Simulation summary

- PbB₂SnO₆ (R3̄, rhombohedral), uniaxial strain ∥ [0001]: +1%: HSE06+BSE binding energy of the first direct exciton 0.659 eV, excitation energy of the lowest-lying bright excitonic state 4.852 eV, refractive index at λ = 589 nm from the Bethe–Salpeter equation 2.073